Calculated properties

formula & symmetry & theory & intensity reflection coefficient at 450 nm [%] & intensity reflection coefficient at 550 nm [%] & intensity reflection coefficient at 633 nm [%] & intensity reflection coefficient at 650 nm [%] \\
\hline
Mg$_5$RhCu$_4$ & P4/mmm, no. 123 & r²SCAN & 74 & 74 & 77 & 77 \\